First-principles data

- ScLiI4 [C2/m]: HSE06 calculated band gap 2.5 eV
- FeMgSiO4 olivine: r²SCAN+U calculated band gap 3.0 eV
- MoNaN2 [Pbca]: HSE06 calculated band gap 0.0 eV
- 15R-silicon carbide, +0.75% shear strain between [11-20] and [1-100]: PBEsol calculated band gap 1.8 eV; vs measured: unstrained SiC (15R, R3m): band gap = 3.02 eV (0 K, indirect)
- LuNaAs2O7 [C2]: mBEEF calculated band gap 4.3 eV
- NbAlMgSrO6 [F-43m]: evGW0@r²SCAN calculated band gap 3.6 eV
- LaZnPO [P4/nmm]: HSEsol+SOC calculated band gap 1.4 eV; vs measured: band gap = 1.5 eV (approximate)
- Ba4SrCaN2Bi2 [Cmmm]: HSE12 calculated band gap 0.5 eV
- Ca6GaSb2 [P-62m]: r²SCAN+rVV10 calculated band gap 0.0 eV
- Sr2CeCu2Se5 [C2/m]: HSE06 calculated band gap 1.1 eV
- NbLa3O7 [Cmcm]: HSE06 calculated band gap 4.3 eV; vs measured: NbLa3O7 (phase not stated): band gap = 3.9 eV (powder)
- Pd2LaSb [R-3m]: revTPSS calculated band gap 0.0 eV
- MFM-300(V(IV)) (C16H6O10V2): r²SCAN+rVV10 calculated band gap 0.1 eV
- UCe2La3N6 [C2/m]: HSE06 calculated band gap 0.0 eV
- cadmium germanium nitride [I-42d]: HSE06 calculated band gap 2.0 eV
- CoMo2B2, (100) surface slab, about 11 Å thick, with Fe for the outermost Co: r2SCAN calculated band gap 0.0 eV